Crystal	Symmetry	Theory	Calculated minimum vertical gap between the valence and conduction bands [eV]
BaAl4Se7	Pc	HSEsol	3.37